According to DFT-r2SCAN, Tl3InSb2Te2Se4 (P2/m) has a magnetic moment of 0.00 μB/formula unit. According to DFT-r2SCAN, Ge3MoN4 (Pnc2, #30) has a magnetic moment of 0.00 μB per formula unit. According to DFT-PBEsol, TbPt2Si2 (terbium platinum silicide) (I4/mmm, #139) (remark: another spin order may be lower) has a net moment of 5.90 μB/formula unit. According to DFT-PBE, intermetallic Mn2Fe3PtNi4 (P4mm, #99) (remark: another spin order may be lower) has a total spin moment of 18.21 μB/formula unit.